According to r²SCAN, HfRh3B(111) [#221] (top layer a half layer of B, then HfRh3) has a surface relaxation Δz of the outer B atoms (relative to the slab center, outward positive) of -0.04 Å.
At the r²SCAN level, Na2SrMg(PO4)2(102) [#15] (top layer Na (out of Na2SrMgO2), then O, O, O, P, NaSrMgO2 (out of Na2SrMgO2) and P) shows a surface relaxation Δz of the outer Na atoms (relative to the slab center, outward positive) of -0.34 Å.